DFT results

When LaHo2Si4 (space group Immm) is calculated with r2SCAN meta-GGA, the compression modulus is 95 GPa. We ran r2SCAN meta-GGA on La3NiSe4 (space group I-42d) and found that its compression modulus is 69 GPa. We ran DFT (PBEsol) on Pd4Cd3Al (space group I4/mmm) (remark: doubtful) and found that its compression modulus is 144 GPa. When LaNiRhGaSb (space group P4/nmm) is calculated with r2SCAN meta-GGA, the compression modulus is 118 GPa. We ran r2SCAN meta-GGA on ordered Cd0.8Zn0.2O (space group I4) and found that its compression modulus is 145 GPa. We ran r2SCAN meta-GGA on LaYTi (space group P4/nmm) and found that its compression modulus is 42 GPa. We ran r2SCAN meta-GGA on Sr2Rh2Zn3 (space group C2/m) and found that its compression modulus is 64 GPa. When IrAgCu2Al4 (space group Cmm2) is calculated with PET-OMat-S (machine-learned potential), the compression modulus is 134 GPa. We ran r2SCAN meta-GGA on TlAgSnF6 (space group P312) and found that its compression modulus is 24 GPa. We ran DFT (PBEsol) on MgNbOsAl (space group F-43m) and found that its compression modulus is 183 GPa. We ran HISS on ZrNbRu (space group I4mm) and found that its compression modulus is 201 GPa. When Rh4Pt5 (space group I4/mmm) is calculated with r2SCAN meta-GGA, the compression modulus is 244 GPa. When RbKS2 (space group P-62m) is calculated with r²SCAN+rVV10, the compression modulus is 21 GPa. We ran r2SCAN meta-GGA on Sr3Ru2O7 (space group I4/mmm) and found that its compression modulus is 156 GPa. When VWB2 (space group Amm2) is calculated with r2SCAN meta-GGA, the compression modulus is 327 GPa. When SrCa2Ga2Al2 (space group R-3m) is calculated with r2SCAN meta-GGA, the compression modulus is 32 GPa. When Zr6P2O (space group C2/m) is calculated with r2SCAN meta-GGA, the compression modulus is 147 GPa. When CdZn5S4Te2 (space group R3) is calculated with Stillinger-Weber (force field), the compression modulus is 84 GPa. We ran r2SCAN meta-GGA on La2Rh4GaGe3 (space group P-4m2) and found that its compression modulus is 138 GPa. When Po3TeSe8 (space group P2/m) is calculated with PET-MAD-S 1.6+D3(BJ) (machine-learned potential), the compression modulus is 28 GPa. We ran r2SCAN meta-GGA on WMnRhIr (space group Pmmm) and found that its compression modulus is 239 GPa. We ran PET-MAD-S 1.6 (machine-learned potential) on ordered K1.5Na0.5N2Br (space group Cm) and found that its compression modulus is 17 GPa. We ran PBEsol, Reuss's bound at 300 K, on the crystal relaxed again in that on barite (BaSO4) and found that its compression modulus is 51 GPa. In experiments on it, the bulk modulus is 58.9 GPa (barite, isotropic polycrystal average). When Sc3Rh4TiTe4 (space group P-43m) is calculated with r2SCAN meta-GGA, the compression modulus is 123 GPa.